With r²SCAN+rVV10, we obtain for tetragonal BaZnTiSe4 (P4/nbm) (calculated at 600 K) a frequency below which heat is carried (50%) of 34 cm-1 and a frequency below which heat is carried (90%) of 97 cm-1.